Computed values

crystal	symmetry	case	functional	remark	result
Ti6Pd5Al	Immm	-	r²SCAN	-	Ti 3d PDOS per atom integrated over occupied states 2.9; E_F-referenced center of mass of the occupied Ti 3d partial DOS -1.71 eV; Pd 4d PDOS per atom integrated over occupied states 9.2; E_F-referenced center of mass of the occupied Pd 4d partial DOS -3.83 eV; Al 3p PDOS per atom integrated over occupied states 2.6; E_F-referenced center of mass of the occupied Al 3p partial DOS -2.90 eV
YIr2AlB	Cmcm, no. 63	-	r²SCAN	-	σ_abs/V for a small spherical nanoparticle in water at λ = 400–700 nm 17 μm²/μm³; σ_abs/V for a small spherical nanoparticle in water at λ = 700–1350 nm 7.3 μm²/μm³
KTh2Ga2Ge2N2	R-3m, no. 166	-	r2SCAN+rVV10	-	formation energy from the elements -1.0 eV atom⁻¹
MgBe5S2Te4	P3m1, no. 156	+1.5% axial strain in the [0001] direction	r²SCAN	-	cell volume per atom 22 Å^3/atom
Sr2ScSbO6	C2/m	Sn substituting for Sb, 1 in 4	r2SCAN+D3(BJ)	-	ΔE_sub 2.0 eV
VSnS2Se2	Pm, no. 6	+4.5% biaxial strain in (100), no Poisson relaxation	r2SCAN+rVV10	-	magnetization M 0.1 μB/atom
AgP2BiS6	P-1, no. 2	arsenic substituting for sulfur (site 2 of 6), site fraction 1/24	LDA	doubtful: it includes the strain energy of another functional's geometry	ΔE_sub 1.6 eV
Bi3MnO7	Pm	-	r2SCAN+U and HSE06	-	elastic constant C46 -17.5 GPa
K2ZnSnSe4	I-42m, no. 121	-	HSE06	-	calculated energy band gap 2.7 eV
Ba5PI5	C2/m, no. 12	-	r2SCAN+rVV10	-	shear modulus 11.4 GPa; elastic modulus (E) 29.2 GPa; Poisson ratio (ν) 0.28; crystallographic density D_x 4.70 g/cm3; hydrostatic bulk modulus 22.3 GPa; universal anisotropy index A^U 4.0
HfTa2W2B4C3 (11-20)	P-6m2, no. 187	-	PBEsol	-	surface energy 3.6 J/m2
RuPd2Pt8	C2/m, no. 12	-	r²SCAN	-	d(log moment)/d(log volume) 4.94; hydrostatic bulk modulus 236 GPa